When Sc4SbAs3 (Pm-3m) is calculated with DFT (PBEsol), the V/N is 21.1 Å^3/atom. When Ta3Al3B (Fd-3m) is calculated with r2SCAN meta-GGA, the imaginary part of the interband dielectric function at 3 eV is 19 and the imaginary part of the interband dielectric function at 5 eV is 11. We ran HSE06 hybrid DFT on the Mo-Pt compound MoPt2 (Immm) (under uniaxial strain of -1.5% in the [100] direction) and found that its frequency of the lowest Γ-point optical mode (negative values denote imaginary frequencies) is 112.4 cm^-1. When CmHCl2 (R3m) is calculated with r2SCAN+rVV10 (remark: without LO-TO splitting), the highest phonon wavenumber at q = 0 (without LO–TO splitting) is 1214 cm^-1.